Simulation summary

r²SCAN+rVV10 gives glassy SiCaON (31.2 at.% Si, 6 at.% Ca, 51.5 at.% O and 11.3 at.% N) (remark: a learned potential made the glass) a vibrational entropy S_vib at room temperature of 1.70 k_B per atom and a zero-point energy of 100 meV per atom.

r2SCAN gives melt-quenched amorphous Co-B-Ni (28 at.% B and 12 at.% Ni, balance Co) (remark: a learned potential made the glass) a vibrational entropy S_vib at room temperature of 2.81 k_B per atom and a zero-point energy of 53.3 meV per atom.

r2SCAN gives glassy Ni-N-Si-W (22 at.% N, 9 at.% Si and 9 at.% W, balance Ni) (remark: a learned potential made the glass) a vibrational entropy S_vib at room temperature of 3.15 k_B per atom and a zero-point energy of 50.5 meV per atom.

r²SCAN+rVV10 predicts that glassy zirconium lead oxide (Zr0.7Pb0.3O1.7) (remark: a learned potential made the glass) has a vibrational entropy S_vib at room temperature of 2.75 k_B per atom and a zero-point energy of 60.4 meV per atom.

r²SCAN+rVV10 predicts that glassy C:H (20 at.% H, 2.796 g/cm3) (remark: a learned potential made the glass; the glass is under strong stress) has a vibrational entropy S_vib at room temperature of 0.414 k_B per atom and a zero-point energy of 206 meV per atom.

r²SCAN+rVV10 predicts that glassy SiC9 (3.299 g/cm3) (remark: a learned potential made the glass; the glass is under strong stress) has a vibrational entropy S_vib at room temperature of 0.564 k_B per atom and a zero-point energy of 159 meV per atom.

r²SCAN+rVV10 predicts that glassy SiON (42 at.% Si, 5.8 at.% O and 52.2 at.% N) (remark: a learned potential made the glass) has a vibrational entropy S_vib at room temperature of 1.202 k_B per atom and a zero-point energy of 111 meV per atom.

r²SCAN+rVV10 predicts that glassy Te20.6O67.6W5.9La5.9 (remark: a learned potential made the glass) has a vibrational entropy S_vib at room temperature of 2.90 k_B per atom and a zero-point energy of 63.2 meV per atom.

r²SCAN+rVV10 gives amorphous Ta52Ba19La17Ge12 oxide (remark: a learned potential made the glass) a vibrational entropy S_vib at room temperature of 2.73 k_B per atom and a zero-point energy of 65.7 meV per atom.

r²SCAN+rVV10 gives glassy hafnium lanthanum strontium silicon oxide (Hf0.57La0.23Sr0.11Si0.09O1.775) (remark: a learned potential made the glass) a vibrational entropy S_vib at room temperature of 2.63 k_B per atom and a zero-point energy of 65.0 meV per atom.

r²SCAN+rVV10 gives amorphous Ta60Ti40 oxide (remark: a learned potential made the glass) a vibrational entropy S_vib at room temperature of 2.27 k_B per atom and a zero-point energy of 73.2 meV per atom.

r²SCAN+rVV10 gives amorphous Si41B34Ca25 oxide (remark: a learned potential made the glass) a vibrational entropy S_vib at room temperature of 1.86 k_B per atom and a zero-point energy of 103 meV per atom.

r²SCAN+rVV10 predicts that amorphous B58Si42 oxynitride with 7% N (remark: a learned potential made the glass; the cells have voids) has a vibrational entropy S_vib at room temperature of 1.60 k_B per atom and a zero-point energy of 120 meV per atom.

r²SCAN+rVV10 gives amorphous Al80La20 oxide (remark: a learned potential made the glass) a vibrational entropy S_vib at room temperature of 1.91 k_B per atom and a zero-point energy of 83.2 meV per atom.

r²SCAN+rVV10 gives glassy SbSe (remark: a learned potential made the glass) a vibrational entropy S_vib at room temperature of 5.52 k_B per atom and a zero-point energy of 20.9 meV per atom.

r²SCAN+rVV10 gives glassy aluminum hafnium oxide (Al0.95Hf0.05O1.525) (remark: a learned potential made the glass) a vibrational entropy S_vib at room temperature of 1.60 k_B per atom and a zero-point energy of 90.0 meV per atom.